DFT results

Q: What does r²SCAN+rVV10 give for the 189Os nuclear gamma resonance (NGR) spectrum of OsOBr$_{2}$ (space group Immm)?
A: The Os Mössbauer isomer shift with respect to the ¹⁸⁹Ir source is 0.77 mm/s.